Simulation summary

Ti3Ru4Ir in R-3m by OFR2 => DOS within ~0.2 eV of E<sub>F</sub> 0.796 states/eV per atom